r2SCAN + SOC run on SrMgGe [Pnma], holes (remark: The undoped crystal's own electrons and holes change the coefficient by 10 μV/K or more up to 10¹⁹ per cm³ at 600 K and up to 10²⁰ at 900 K, and the second set's often at heavier doping and lower temperature too. Those values, of which some even have their sign reversed, hang on the gap, and on giving electrons and holes the same relaxation time. r2SCAN usually makes a gap too narrow. HSE06 gives these bands a gap of 0.35 eV) finished: Seebeck coefficient at 900 K (doping 1e+18 per cm³) = -48 μV/K, Seebeck coefficient at 900 K (doping 1e+19 per cm³) = 26 μV/K, Seebeck coefficient at 900 K (doping 1e+20 per cm³) = 211 μV/K, Seebeck coefficient at 900 K (doping 1e+21 per cm³) = 96 μV/K
r2SCAN + SOC run on monoclinic BaO2 [C2/c], electron transport finished: Seebeck coefficient at 900 K (doping 1e+18 per cm³) = -694 μV/K, Seebeck coefficient at 900 K (doping 1e+19 per cm³) = -496 μV/K, Seebeck coefficient at 900 K (doping 1e+20 per cm³) = -302 μV/K, Seebeck coefficient at 900 K (doping 1e+21 per cm³) = -136 μV/K